compound	space group	system	functional	remark	result	experiment
NaLiY2O4	C2	-	r²SCAN	-	static εr 22	-
RuNiAl4	R-3m, #166	(11-20)-oriented surface, slab thickness = 4.0 Å	LDA	doubtful: it includes the strain energy of another functional's geometry	E_surf 1.7 J m-2	-
hcp Hf	P63/mmc, #194	-	revPBE	-	(ρλ)_ab 15.09 10⁻¹⁶ Ω m²; ρ0 × λ (∥ c) 12.27 10⁻¹⁶ Ω m²	-
AcAl11GeO17N2	Cmc21, #36	-	PBEsol	-	net spin moment 0.0 Bohr magnetons per atom	-
CaPd9As	P4mm	-	r²SCAN	-	ρ_calc 10.05 g cm⁻³; energy relative to competing phases 31 meV/atom; E_coh 4.14 eV atom⁻¹; Fermi-level density of states 0.57 per eV per atom	-
InAlP2	P-4m2	-	GW (G0W0@PBE)	-	calculated lowest direct bandgap 2.505 eV	Al0.5In0.5P (alloy, F-43m): smallest direct gap = 2.61 eV (film, 6e+17 carriers per cm³, p-type cladding layer in laser structure, photoreflectance)
Rb2NiCrCl6	I4/mmm, #139	transition: Néel	r²SCAN+U+rVV10 fit to orders	-	Curie–Weiss temperature ΘCW from exchange parameters fitted to magnetic orderings -112 K; magnon bandwidth W from a fit to the energies of magnetic configurations 98 meV; magnon velocity from energy mapping 24.9 km s⁻¹	-
LaY2C	R-3m	-	PBE	-	ρ_calc 5.11 g cm⁻³; energy relative to competing phases 55 meV/atom; E_coh 5.30 eV atom⁻¹; Fermi-level density of states 1.03 per eV per atom	-